| Formula | Space group | Functional | Result |
|---|---|---|---|
| In₃GaAlP₅ | No. 44 | r2SCAN | cell volume 469.6 Å³; number of atoms in the cell 20; volume per atom 23.48 Å³ |
| 2H-gallium(II) sulfide | - | PBE+D3(BJ) | cell volume 171.8 Å³; number of formula units Z 4 |
| Mg₂ZnCdSn₂O₈ | No. 44 | r2SCAN+D3(BJ)-ATM | cell volume 336.1 Å³; number of formula units Z 2 |
| TiSnS₂ | No. 164 | r2SCAN+rVV10 | cell volume (8 atoms) 167.9 Å³; volume per atom 20.99 Å³ |
| Al₂In₂N₂PAs | No. 25 | PBEsol | cell volume (Z = 1) 141.0 Å³ |
| W2MoReS8 | P-6m2 | PBE+D3(BJ) | cell volume 207.0 Å³; number of atoms in the cell 12 |
| La3BiO7 | Cmcm | r2SCAN | cell volume (44 atoms) 703.6 Å³ |
| Mg₂CdTeSe₂ | No. 4 | PET-OMAD-S (machine-learned potential) | cell volume 347.3 Å³; number of formula units Z 2 |
| AgAlSnTe4 | I-4 | BEEF-vdW | cell volume (Z = 2) 496.4 Å³ |
| Nd₃Ni₁₃C₂ | No. 191 | PBE | cell volume 236.2 Å³; number of formula units Z 1; volume per atom 13.12 Å³ |
| Ca₂PbIrO₆ | No. 146 | r2SCAN | cell volume (hexagonal axes) 405.3 Å³; number of formula units Z 3 |
| KIn₄ | No. 139 | r2SCAN+rVV10 | cell volume 292.6 Å³; number of formula units Z 2 |